We ran r²SCAN+rVV10 on Mg₂CdNi₃Zn₂ (space group No. 71) and found that its conventional cell volume (16 atoms) is 219.6 Å³ and its volume per atom is 13.72 Å³.
When CaPdBi (space group No. 216) is calculated with DFT (r2SCAN), the conventional cell volume is 309.1 Å³ and the number of formula units Z is 4.